DFT results

Task: estimate the DFT (r2SCAN) result for KAsO2 in Pbcm, No. 57 (at a temperature of 300 K).
Answer: 100 × F_cubic/F_harmonic at classical thermal displacements 18, 100 × τ_4ph⁻¹/τ_total⁻¹ for heat-carrying modes 22 and tunnelling contribution as a percentage of thermal conductivity 12

Q: What does DFT (r2SCAN) give for BaSnTeO6 in P312, No. 149?
A: The pressure derivative of the band gap is 45.8 meV/GPa, the calculated bandgap volume deformation potential α_V is -3.95 eV, the calculated a_V (lowest direct gap) is -4.15 eV and the B is 86.4 GPa.

Task: estimate the r²SCAN+rVV10 result for C4H18CaCl2O8 in C2/c.
Answer: number of electrons in occupied 1s states per H atom 0.5, centre of gravity of the occupied H 1s states with respect to the top of the valence band -5.40 eV, number of electrons in occupied 2p states per C atom 2.6, centre of gravity of the occupied C 2p states with respect to the top of the valence band -4.61 eV, number of electrons in occupied 2p states per O atom 4.9 and centre of gravity of the occupied O 2p states with respect to the top of the valence band -3.46 eV

Task: estimate the DFT (r2SCAN) result for Sr2ZnCoO2Se2 in P3m1 (at 600 K).
Answer: lattice contribution to the thermal conductivity 2.6 W/m-K, isotopically pure κ_ph 2.6 W/m-K, phonon thermal conductivity κ_ph in grains of size 100 nm 2.1 W/m-K, thermal diffusivity of the lattice 1.3 mm²/s, constant-volume heat capacity 1.98 MJ/(m³ K) and heat-capacity-weighted anharmonic phonon linewidth as a percentage of frequency 3.3